Computed values

CuAu-type IrNb; DFT (PBEsol); unit cell volume (Z = 1) 31.12 Å³
Pt3La3Ba2 (P63/mcm, #193); r2SCAN+rVV10; unit cell volume 470.9 Å³; number of formula units Z 2